DFT results

| crystal | symmetry | case | method | result |
|---|---|---|---|---|
| monoclinic ordered CuAlTe0.5Se1.5 | C2, monoclinic | copper-site cobalt | DD-RSH-CAM | (1+/0) defect level above the top of the valence band 2.21 eV; (1+/0) defect level below the bottom of the conduction band 0.49 eV |
| LiLa2OsO6 | P21/c | (010) surface, ending in O over O | DFT-r2SCAN | energy of occupied surface states above the valence band maximum 0.42 eV; mean in-plane tensile surface stress -0.1 N/m |